DFT results

compound & symmetry & functional & result \\
\hline
TiGeC2 & P63mc & DFT-PBEsol & unit cell volume (8 atoms) 99.33 Å³ \\
OsIr$_3$ & Cmmm, no. 65 & DFT-r2SCAN & unit cell volume (8 atoms) 113.2 Å³ \\
CdSb2 & P21/m & PET-MAD-S 1.6 (machine-learned potential) & unit cell volume 170.4 Å³; number of atoms in the cell 6 \\
La2SbTe & P4/mmm & PET-OMat-S (machine-learned potential) & unit cell volume 138.0 Å³; number of formula units Z 1 \\